DFT results

Within spin-polarised G0W0@r2SCAN (with PBEsol+U's spin-orbit coupling added), MgCo$_2$Mn$_2$O$_8$ (magnesium cobalt manganese oxide) (space group Imm2) (start: r²SCAN) is found to have an E$_g$ (r²SCAN+G₀W₀+SOC) of 2.16 eV, a CBM spin splitting (G0W0+SOC, r²SCAN starting point) of 0.00 eV and an energy of the lowest unoccupied d level above the conduction band minimum (G0W0 on r2SCAN, with SOC) of 0.00 eV.